Calculated properties

Task: estimate the DFT-PBE result for Ba3 Si4 (010) (Immm, no. 71).
Answer: surface energy 0.27 J/m2

Q: What does r²SCAN+rVV10 give for Br5 Rb1 (P6$_{3}$/mmc, no. 194)?
A: The calculated least direct gap is 0.98 eV.

Task: estimate the DFT-PBE result for Al4 Ni3 Rh1 (Im$\bar{3}$m, no. 229).
Answer: density of states within about 0.4 eV of the Fermi level 0.518 states/eV per atom, highest zone-centre vibration of the computed cell 361.4 cm⁻¹ and energy of mixing from NiAl and RhAl in the Pm-3m structure 33.62 meV/atom

Q: What does r²SCAN+rVV10 give for Mo1 Ta1 Te4 (R3m, no. 160)?
A: The density is 8.20 g/cm³, the energy above competing phases is 22 meV/atom, the cohesive energy is 4.40 eV/atom and the states at Fermi level is 0.27 per eV per atom.

Q: What does DD-r²SCANH with spin-orbit coupling give for Ag1 In5 Se8 (P$\bar{4}$2m, no. 111)?
A: The excess of the least direct gap over the band gap by DD-r2SCANH is 0.06 eV.

Task: estimate the DFT-r2SCAN result for Al5 Os3 (P4/mmm, no. 123).
Answer: magnetic moment 0.00 μB/atom

Q: What does r²SCAN+U give for As1 Fe2 O5 (Pnma, no. 62)?
A: The formation energy is -1.57 eV/atom.

Task: estimate the DFT-r2SCAN result for LiSi6As3 (Cmc21).
Answer: density 3.18 g/cm³, energy above competing phases 38 meV/atom and cohesive energy 3.97 eV/atom